DFT results

| Compound | Space group | Case | Method | Remark | Result |
|---|---|---|---|---|---|
| CaGeSe2O8 | No. 166 | - | HSE06+BSE | - | lowest direct exciton binding energy 0.893 eV; E_opt (first bright exciton) 3.505 eV; refractive index at 589 nm including excitonic effects 2.096 |
| calcium magnesium iridium oxide (Ca2MgIrO6) | No. 12 | - | DFT (r2SCAN) | - | nearest-neighbour Ir–O distance 1.92 Å; nearest-neighbour Mg–O distance 2.03 Å; nearest-neighbour Ca–O distance 2.32 Å |
| Rh-Ti-In compound Rh2TiIn | No. 139 | - | DFT (r2SCAN) | - | computed band-gap energy 0.00 eV |
| Sr2Pt4AgZn3 | P-4m2 | - | DFT (r2SCAN) | - | orbital-resolved DOS at E_F for Sr 4d (eV⁻¹ per Sr atom) 0.15; orbital-resolved DOS at E_F for Pt 5d (eV⁻¹ per Pt atom) 0.12; orbital-resolved DOS at E_F for Ag 4d (eV⁻¹ per Ag atom) 0.038; orbital-resolved DOS at E_F for Zn 3d (eV⁻¹ per Zn atom) 0.007 |
| Pb3Zr2TiO9 | Cm | electrons | HSE06 with spin–orbit coupling | - | thermopower S with 1e+18 carriers/cm³ at 300 K -480 uV/K; thermopower S with 1e+19 carriers/cm³ at 300 K -287 uV/K; thermopower S with 1e+20 carriers/cm³ at 300 K -121 uV/K; thermopower S with 1e+21 carriers/cm³ at 300 K -29 uV/K |
| calcium cobalt manganese germanide (CaCoMnGe2) | No. 119 | (100) face, film thickness 5.9 Å | HSEsol | - | computed band-gap energy 0.00 eV |
| Ta-V-W compound TaVW4 | No. 123 | - | DFT (r2SCAN) | - | imaginary part of the dielectric constant due to interband transitions at 0.5 eV 65; imaginary part of the dielectric constant due to interband transitions at 0.75 eV 43; imaginary part of the dielectric constant due to interband transitions at 1 eV 35; imaginary part of the dielectric constant due to interband transitions at 1.25 eV 34; imaginary part of the dielectric constant due to interband transitions at 1.5 eV 29; imaginary part of the dielectric constant due to interband transitions at 2 eV 21 |
| Cs3LiTi7O16 | P1 | Ti on Li's site, in the growth that favours it most | r2SCAN with HSE06 band edges | further charges may be stable | E_form at the VBM (q = +3) -12.03 eV; E_form at the VBM (q = +2) -8.38 eV |
| LiCuMgSiS4 | No. 4 | - | r2SCAN, averaged at 300 K, over all directions | - | direction-averaged hole mass 3.36 m_e |
| Y-Rh-Pd compound Y8RhPd2 | No. 12 | - | DFT (r2SCAN) | - | number of 4d electrons per yttrium atom in filled states 2.0; band center ε_4d − E_F of occupied Y states -1.45 eV; number of 4d electrons per rhodium atom in filled states 8.4; band center ε_4d − E_F of occupied Rh states -2.59 eV; number of 4d electrons per palladium atom in filled states 9.2; band center ε_4d − E_F of occupied Pd states -3.39 eV |
| SrMgAu2 | R-3m | - | DFT (r2SCAN) | - | imaginary part of the dielectric constant due to interband transitions at 3 eV 3.7; imaginary part of the dielectric constant due to interband transitions at 5 eV 4.1 |
| barium palladium sulfide (BaPdS2) | No. 63 | - | r2SCAN+rVV10 | - | size of the S NMR quadrupolar coupling C_Q 21.3 MHz; S NQR frequency ν_NQR (highest line) 10.7 MHz |